Calculated properties

We ran r2SCAN+U on Na2Cu2(P2O7)F2 (space group C2/c) and found that its total magnetic moment per formula unit is 0.00 μB.
We ran r2SCAN on Co3Ni2 (space group P4132) and found that its total spin moment per formula unit is 7.01 μB.
We ran r2SCAN on Li5Ag4CuSc6In4O20 (space group C2/m) and found that its total magnetization is 0.00 μB per formula unit.
When SiOSe (space group I212121) is calculated with r2SCAN+rVV10, the magnetic moment per formula unit is 0.00 μB.
We ran r2SCAN on Cr3Ir2Au2 (space group I4/mmm) and found that its magnetic moment per formula unit is 0.00 μB.
When CuVTeSe (space group Pmm2) is calculated with RPBE (remark: another spin order may be lower), the total magnetization is 2.0 μB per formula unit.
We ran r2SCAN on NaCdTa2S4 (space group R-3m) and found that its magnetic moment is 0.00 μB/formula unit.
When Ca3LaNi2 (space group C2/m) is calculated with r2SCAN+rVV10, the total magnetic moment is 0.01 μB/formula unit.
When Rb2MnCl4 (space group I4/mmm) is calculated with r2SCAN+U+rVV10, the total magnetic moment is 0.00 μB per formula unit.
When KLi3Br4 (space group P63mc) is calculated with r2SCAN, the magnetic moment per formula unit is 0.00 μB.
When Tl3MnF6 (space group R-3) is calculated with r2SCAN (remark: another spin order may be lower), the net moment is 4.0 μB/formula unit.
When MnRh4Al5 (space group P4/mmm) is calculated with r2SCAN, the magnetic moment is 2.82 μB per formula unit.